| compound | space group | case | theory | remark | result | experiment |
|---|---|---|---|---|---|---|
| TaSSe | R3m, no. 160 | 2D form, 1-layer-thick film | r2SCAN+rVV10 | doubtful | electron work function 5.88 eV | - |
| thallium fluorosilicate (Tl2SiF6) | Fm-3m, no. 225 | - | r2SCAN+rVV10 | - | atomic volume 16.1 Å3/atom | - |
| EuSn(PO4)2 | C2/m | - | DFT-r2SCAN | - | magnitude of the Eu spin magnetic moment with spin-orbit coupling 6.76 μB; total spin magnetization with SOC 6.96 μB per formula unit | - |
| Yb2BaSe4 | Pnma, no. 62 | - | r2SCAN+rVV10 | - | Ba 5d partial density of states at the Fermi level per eV per Ba atom 0.056; Yb 5d partial density of states at the Fermi level per eV per Yb atom 0.050; Yb 4f partial density of states at the Fermi level per eV per Yb atom 2.24; Se 4p partial density of states at the Fermi level per eV per Se atom 0.47 | - |
| Mg2MnSc2S6 | C2/m | at 600 K | DFT-r2SCAN | - | lattice thermal conductivity 1.6 W/m-K; monoisotopic lattice thermal conductivity 1.6 W/m-K; polycrystalline lattice thermal conductivity (100 nm grain size) 1.3 W/m-K; lattice component of thermal diffusivity 0.75 mm²/s; volumetric heat capacity at constant volume 2.08 MJ/(m³ K); mode-heat-capacity-weighted average anharmonic linewidth as a percentage of frequency 7.6 | - |
| Bi0.5Lu0.5VO4 | I4_1/amd, no. 141 | disordered solid solution | DFT-HSE06 | - | computed VBM–CBM gap 4.16 eV | - |
| AgNb3O8 | Ibam | interstitial Nb | DFT-HSE06 | further charges may be stable | (4+/5+) transition level above the valence band 2.15 eV; (4+/5+) transition level below the conduction band 0.89 eV; (3+/4+) transition level above the valence band 2.46 eV; (3+/4+) transition level below the conduction band 0.58 eV; (2+/3+) triple donor level above the valence band 2.47 eV; (2+/3+) triple donor level below the conduction band 0.57 eV | - |
| MoTiN | P4/nmm, no. 129 | (100) surface, 4.6 Å thin film | MS1 | doubtful: it includes the strain energy of another functional's geometry | surface energy 2.91 J/m² | - |
| platinum disulphide (PtS2) | P6_3mc, no. 186 | at T = 300 K | r2SCAN+rVV10 | - | κ-weighted median phonon group velocity for transport along the most conductive direction 2.5 km s⁻¹; median lifetime of the phonons responsible for heat conduction along the easiest heat-flow direction 62 ps | - |
| Cs2PuCl6 | P-3m1 | - | r2SCAN+rVV10 | - | valence-band effective DOS at room temperature 2.7e+20 cm^-3; VB1–VB2 splitting in the spin channel of the VBM 0.00 eV; depth of the opposite-spin valence-band top below the VBM 0.73 eV | - |
| rock-salt potassium bromide | Fm-3m, no. 225 | - | vdW-DF3-opt2 | - | bulk modulus B_0 17 GPa | bulk modulus 14.8 GPa (rocksalt, 293 K) |
| CaSn0.875Zr0.125O3 | Pnma | random alloy | DFT-HSE06 | - | computed E_gap with SO coupling 4.51 eV; computed smallest direct gap 4.68 eV | - |
| Na4Ni(P2O7)F2 | Imma | - | r2SCAN+U | - | effective hole mass along the crystallographic c axis 11 mₑ; effective mass of holes in the a direction 15 mₑ | - |
| Be3SiAs2Te2 | P-4m2, no. 115 | temperature: 300 | Boltzmann equation in r2SCAN | - | r²SCAN-calculated mean κ_ph at room temperature 55.7 W/m-K; lattice thermal conductivity along the least conductive direction at room temperature (BTE, r2SCAN) 25.95 W/m-K; κ_ph anisotropy ratio (max/min, 300 K, r2SCAN-BTE) 2.72; mean relative phonon linewidth at room temperature (BTE, r2SCAN) 0.23 %; coherence fraction κ_C/(κ_P + κ_C) at room temperature from r2SCAN BTE calculations 0.55 % | - |
| La3Ga5Al6 | Pmmn | - | DFT-r2SCAN | - | N(E_F) 0.30 per eV per atom | - |
| Al3GaInAs5 | Cm, no. 8 | (010) surface, 8.1 Å thin film | DFT-PBEsol | - | VBM depth below vacuum 5.23 eV | - |
| tetraarsenic trisulfide (As4S3) | Pnma, no. 62 | (101) surface | r2SCAN+rVV10 | - | surface energy 0.16 J/m² | - |
| Zn2MgTe3 | Cc, no. 9 | - | DFT-HSE06 | - | κ_L along a at room temperature (HSE06, BTE) 12.50 W/m-K; κ_L along b at room temperature (BTE, HSE06) 11.80 W/m-K; lattice part of the thermal conductivity parallel to c at room temperature (Boltzmann transport theory, HSE06 hybrid DFT) 12.36 W/m-K; phonon MFP at 50% of cumulative κ_L at room temperature from the HSE06 Boltzmann transport equation 399.6 nm; direction-averaged LTC in the isotopically pure limit at room temperature (phonon BTE at the HSE06 level) 12.45 W/m-K; relative contribution of four-phonon processes to the scattering of heat-carrying modes at room temperature, from the Boltzmann transport equation with HSE06 19.3 % | - |
| huntite CaMg3C4O12 | - | conduction electrons | r2SCAN+SOC | - | peak thermoelectric power factor per relaxation time at room temperature 8.9 ×10¹⁰ W/(m K² s); peak thermoelectric power factor per relaxation time at 600 K 20 ×10¹⁰ W/(m K² s); peak thermoelectric power factor per relaxation time at 900 K 26 ×10¹⁰ W/(m K² s) | - |
| 15R-zinc monosulfide | - | Zn self-interstitial | DD-RSH-CAM | - | (+/2+) double donor level above the valence band 2.85 eV; (+/2+) double donor level below the conduction band 1.29 eV; (0/+) donor level above the valence band 3.08 eV; donor ionization energy (0/+) 1.06 eV | - |
| MgTi2O10P2 | P2_1/c, no. 14 | - | DFT-r2SCAN | - | net magnetic moment μ 0.00 μB/atom | - |
| VHfSe4 | C2/m, no. 12 | - | r2SCAN+rVV10 | metallic, and in good metals electrons carry most of the heat | B/G ratio 1.68; longitudinal wave velocity 3.12 km s⁻¹; transverse speed of sound 1.80 km s⁻¹; Debye sound velocity v_D 2.00 km s⁻¹; Debye temp. 210 K; κ_L,min 0.46 W/m-K | - |
| yttrium monoaluminate (YAlO3) | Pnma, no. 62 | - | DFT-r2SCAN | - | C11 317 GPa; C12 137 GPa; C13 131 GPa; C22 358 GPa; C23 147 GPa; C33 389 GPa | - |
| SnIr2La5 | I4/mcm, no. 140 | - | DFT-r2SCAN | - | principal EFG component V_zz at the Sn site -3.69 ×10²¹ V/m²; EFG asymmetry (Sn) 0.00 | - |